We ran r²SCAN with HSE06 band edges on a vacancy on the Cd sublattice (V_Cd) in AgCd2GaS4 (I-42m, no. 121) (remark: further charges may be stable) and found that its number of unpaired electrons in the +2 charge state is 0.00, its number of unpaired electrons in the 0 charge state is 0.00, its number of unpaired electrons in the -1 charge state is 1 and its number of unpaired electrons in the -2 charge state is 0.00. When BaPb2GeCl8 (P2/m, no. 10) is calculated with r²SCAN+rVV10, the electric field gradient V_zz at Ge is 4.30 ×10²¹ V/m², the asymmetry parameter η of the Ge EFG tensor is 0.29, the absolute value of the nuclear quadrupole coupling constant of germanium is 20.4 MHz and the highest zero-field quadrupole resonance frequency of the Ge nuclei is 3.37 MHz. When Ca2Ru12P7 (P-6) is calculated with DFT-r2SCAN, the ruthenium 4d occupation number per atom is 7.4, the normalized first moment of the occupied Ru 4d projected density of states about E_F is -2.72 eV, the phosphorus 3p occupation number per atom is 3.4 and the normalized first moment of the occupied P 3p projected density of states about E_F is -5.14 eV. We ran MACE-MPA-0 (machine-learned potential) on Sr3LaSe4 (Cmmm, no. 65) and found that its Voigt–Reuss–Hill shear modulus is 29.07 GPa, its isotropic Young's modulus in the Voigt–Reuss–Hill (VRH) scheme is 72.05 GPa, its Poisson's ratio (Voigt–Reuss–Hill average) is 0.239, its polycrystalline longitudinal elastic wave velocity v_l is 4.147 km/s, its speed of sound (shear waves, polycrystal) is 2.429 km/s and its Θ_D (elastic) is 257.4 K.